K<sub>2</sub>Ge<sub>2</sub>Br<sub>4</sub>ICl in Pm by DFT-r2SCAN -> unit-cell volume (10 atoms) 348.9 Å³
Ga<sub>4</sub>Te<sub>2</sub>SeS in R3m by rVV10 -> volume of the unit cell (hexagonal axes) 664.7 Å³, number of formula units Z 3, volume per atom 27.69 Å³
WLiO<sub>2</sub> in R-3m by AM05 -> unit cell volume (hexagonal axes, Z = 3) 107.9 Å³, volume per atom 8.988 Å³
KBaRuH7 in P-421m by DFT-r2SCAN -> volume of the unit cell 283.2 Å³, number of formula units Z 2
LiCl in P42/mnm by MACE-MPA-0 (machine-learned potential) -> unit cell volume 179.2 Å³, number of formula units Z 4
AcOBr in P4/nmm by DFT-r2SCAN -> unit cell volume 141.0 Å³, number of formula units Z 2, volume per atom 23.50 Å³
alpha-MoO<sub>3</sub> by DFT-PBEsol -> conventional cell volume (Z = 4) 221.1 Å³
TiSc<sub>2</sub>O<sub>5</sub> in Cmc2<sub>1</sub> by r2SCAN+rVV10 -> unit-cell volume (32 atoms) 396.8 Å³, volume per atom 12.40 Å³
C15 Laves phase BaPd2 in Fd-3m by DFT-r2SCAN -> volume of the conventional unit cell (Z = 8) 515.4 Å³, volume per atom 21.48 Å³
TaZrSi<sub>2</sub> in P2<sub>1</sub>/m by DFT-HSE06 -> volume of the unit cell 129.5 Å³, number of atoms in the cell 8, volume per atom 16.18 Å³
LaCsTe<sub>2</sub> in R-3m by r2SCAN+rVV10 -> cell volume (hexagonal axes) 514.3 Å³, number of atoms in the cell 12
GaAgZr in Amm2 by HSE12s -> unit-cell volume 110.4 Å³, number of atoms in the cell 6, volume per atom 18.41 Å³
Sc<sub>2</sub>Se in P4/nmm by DFT-r2SCAN -> unit cell volume (Z = 2) 117.6 Å³, volume per atom 19.60 Å³
AlCuPtSc in F-43m by DFT-PBEsol -> cell volume V 242.2 Å³, number of atoms in the cell 16
Ni<sub>3</sub>Ir<sub>8</sub> in C2/m by DFT-r2SCAN -> volume of the unit cell (22 atoms) 294.0 Å³
Co3ZnN in Pm-3m by DFT-r2SCAN -> unit-cell volume (Z = 1) 51.45 Å³